First-principles data

Within r2SCAN, Y4NiZn (space group F-43m) is found to have a reflectivity at 450 nm of 58 %, a reflectivity at 550 nm of 57 %, a reflectivity at 633 nm of 55 % and a reflectivity at 650 nm of 54 %.
Within r2SCAN, Sc4Cu2ZnGa (space group R-3m, no. 166) is found to have a reflectivity at 450 nm of 42 %, a reflectivity at 550 nm of 43 %, a reflectivity at 633 nm of 44 % and a reflectivity at 650 nm of 44 %.